Simulation summary

Compound  Symmetry  Method  Cell volume (22 atoms) [Å³]
Y2C3N6  C2/m  GGA-PBEsol  274.6